{"compound": "layered lithium cobaltate", "system": "for T = 600 K", "method": "r²SCAN+U", "lattice thermal conductivity κ_L [W m⁻¹ K⁻¹]": 12, "lattice thermal conductivity without isotope scattering [W m⁻¹ K⁻¹]": 12, "κ_L at 100 nm grain size [W m⁻¹ K⁻¹]": 10, "thermal diffusivity of the lattice [mm²/s]": 2.6, "ρc_v [MJ/(m³ K)]": 4.72, "heat-capacity-weighted mean anharmonic linewidth relative to frequency (%)": 4.1}
{"compound": "CsNi₂₅Sn₅Te₁₀", "space_group": "P4/m, no. 83", "method": "r²SCAN+rVV10", "maximum local magnetic moment [μ_B]": 0.31, "magnetization [T]": 0.00, "magnitude of the spin polarization at the Fermi level [%]": 0.00, "min(E_non-FM) − E_FM [meV per magnetic atom]": -8}
{"compound": "CaAu₇In₂Si₂", "space_group": "C2/m, no. 12", "method": "DFT (r2SCAN)", "average Bader volume of Ca [Å^3]": 14.4, "average Bader volume of Au [Å^3]": 25.2, "average Bader volume of In [Å^3]": 21.3, "average Bader volume of Si [Å^3]": 11.1}
{"compound": "La2PtZn3Al4", "space_group": "P-4m2", "method": "DFT (r2SCAN)", "CIE L*": 80, "a*": -1, "CIELAB b*": 3, "C*_ab": 3}
{"compound": "Na₂Ti₂Sb₂O", "space_group": "I4/mmm, no. 139", "method": "SCAN", "E_form [eV per atom]": -1.2}
{"compound": "Pca2₁ HfO₂ (110) on R3m BaTiO₃ (112̄0)", "method": "r²SCAN+rVV10", "ideal work of separation [J m-2]": 1.83, "shortest distance across the interface [Å]": 1.95, "potential step due to the interface dipole [eV]": -0.54}
{"compound": "YCu₆O₈", "space_group": "Fm3̄m, no. 225", "method": "DFT (r2SCAN)", "reflectivity for light of wavelength 450 nm [%]": 19, "reflectivity for light of wavelength 550 nm [%]": 18, "reflectivity for light of wavelength 633 nm [%]": 24, "reflectivity for light of wavelength 650 nm [%]": 25}
{"compound": "La₃Ru₄P₄", "space_group": "Immm, no. 71", "method": "DFT (r2SCAN)", "reflectivity for light of wavelength 450 nm [%]": 44, "reflectivity for light of wavelength 550 nm [%]": 49, "reflectivity for light of wavelength 633 nm [%]": 50, "reflectivity for light of wavelength 650 nm [%]": 51}
{"compound": "K₂CdSnBi₂", "space_group": "P3m1, no. 156", "system": "fixed K₂PbSnBi₂ cell", "method": "DFT (r2SCAN)", "remark": "without LO-TO splitting", "ω_max(Γ) [cm⁻¹]": 165}
{"compound": "NbPtCu", "space_group": "P-6m2", "system": "(11-20) surface, 10.8 Å film", "method": "r²SCAN+SOC", "electron work function [eV]": 4.7}
{"compound": "CdZrN₂", "space_group": "I4₁/amd, no. 141", "method": "PET-OMAD-S (machine-learned potential)", "volume [Å^3/atom]": 13}
{"compound": "C14H11BrClNO", "space_group": "P-1", "method": "r²SCAN+rVV10", "hole mass 6° off [11̄1] [m_0]": 0.89, "effective hole mass along a direction 27° from the a axis [m_0]": 12}
{"compound": "Sr₂MgGa₃Al₄", "space_group": "C222, no. 21", "system": "calcium-for-strontium substitution, 1/6 substitution", "method": "DFT (PBEsol)", "ΔE_sub [eV]": 0.2}
{"compound": "Mg2HgS3", "space_group": "Fdd2", "system": "Mg on Hg's site, in the growth that favours it most", "method": "r²SCAN with HSE06 band edges", "formation energy at the VBM for charge state +2 [eV]": -0.09, "formation energy at the VBM for charge state +1 [eV]": -0.14, "formation energy at the VBM for charge state 0 [eV]": -0.04}
{"compound": "Pt6Te5S", "space_group": "R32", "system": "on the lattice of Pd6Te5S", "method": "DFT (PBEsol)", "computed bandgap [eV]": 0.0}
{"compound": "P6₃/mcm Zr₅Si₃ (0001) on R3̄c Al₂O₃ (0001)", "method": "r²SCAN+rVV10", "shortest distance across the interface [Å]": 2.27, "potential step due to the interface dipole [eV]": -0.04}